Simulation summary

Hf4AlC2P (P-6m2, #187)
functional: r²SCAN
electronic density of states N(E_F) with SO coupling: 0.36 per eV per atom
E_coh (SOC): 6.77 eV/atom

W9C4 (tungsten carbide) (R32, #155)
functional: r²SCAN
electronic density of states N(E_F) with SO coupling: 0.40 per eV per atom
E_coh (SOC): 7.57 eV/atom

AlIrO4 (I41md)
functional: r²SCAN
electronic density of states N(E_F) with SO coupling: 0.21 per eV per atom
E_coh (SOC): 5.46 eV/atom

Hf2BTe (R-3m, #166)
functional: r²SCAN
electronic density of states N(E_F) with SO coupling: 0.39 per eV per atom

KBa2WO6 (potassium barium tungsten oxide) (P2_1/c, #14)
functional: r²SCAN
electronic density of states N(E_F) with SO coupling: 0.18 per eV per atom

RbTl2PuCl8 (P2/m)
functional: r²SCAN+rVV10
electronic density of states N(E_F) with SO coupling: 0.08 per eV per atom

CaAu2In4 intermetallic (Cmmm, #65)
functional: r²SCAN
electronic density of states N(E_F) with SO coupling: 0.29 per eV per atom

YAu9Zn3 intermetallic (C2/m, #12)
functional: r²SCAN
electronic density of states N(E_F) with SO coupling: 0.33 per eV per atom

Ni2IrGa intermetallic (P4/mmm, #123)
functional: r²SCAN
electronic density of states N(E_F) with SO coupling: 0.69 per eV per atom

TiTaNb14 intermetallic (Cmmm, #65)
functional: r²SCAN
electronic density of states N(E_F) with SO coupling: 1.43 per eV per atom
E_coh (SOC): 6.31 eV/atom

W5P4 (tungsten phosphide) (I4/m, #87)
functional: r²SCAN
electronic density of states N(E_F) with SO coupling: 0.32 per eV per atom
E_coh (SOC): 6.06 eV/atom

Sc3HfZr4 (Pmm2)
functional: r²SCAN
electronic density of states N(E_F) with SO coupling: 1.10 per eV per atom
E_coh (SOC): 5.00 eV/atom

Zr5Pb3 intermetallic (P6_3/mcm, #193)
functional: r²SCAN
electronic density of states N(E_F) with SO coupling: 0.57 per eV per atom

ZrTaZn6 intermetallic (P4/mmm, #123)
functional: r²SCAN
electronic density of states N(E_F) with SO coupling: 0.45 per eV per atom
E_coh (SOC): 2.93 eV/atom

WCo5Pt6 intermetallic (Cmmm, #65)
functional: r²SCAN
electronic density of states N(E_F) with SO coupling: 0.52 per eV per atom
E_coh (SOC): 5.28 eV/atom

MgAu5Ga intermetallic (P4/mmm, #123)
functional: r²SCAN
electronic density of states N(E_F) with SO coupling: 0.34 per eV per atom

CrPt2Sn4 (R-3m)
functional: r²SCAN
electronic density of states N(E_F) with SO coupling: 0.34 per eV per atom

Zr4Ni3Pt intermetallic (Pmm2, #25)
functional: r²SCAN
electronic density of states N(E_F) with SO coupling: 0.48 per eV per atom
E_coh (SOC): 5.78 eV/atom

Ta2NiPt intermetallic (P4mm, #99)
functional: r²SCAN
electronic density of states N(E_F) with SO coupling: 0.45 per eV per atom
E_coh (SOC): 6.66 eV/atom

Ir4CuGa3 intermetallic (I4/mmm, #139)
functional: r²SCAN
electronic density of states N(E_F) with SO coupling: 0.30 per eV per atom

YMnSb3 (yttrium manganese antimonide) (Pbcm, #57)
functional: r²SCAN
electronic density of states N(E_F) with SO coupling: 0.35 per eV per atom

LaPd2AlSn intermetallic (P4/nmm, #129)
functional: r²SCAN
electronic density of states N(E_F) with SO coupling: 0.58 per eV per atom

Pt2GaTe3 (P-3m1)
functional: r²SCAN+rVV10
electronic density of states N(E_F) with SO coupling: 0.23 per eV per atom

Y2Pt6Sn (C2/m)
functional: r²SCAN
electronic density of states N(E_F) with SO coupling: 0.40 per eV per atom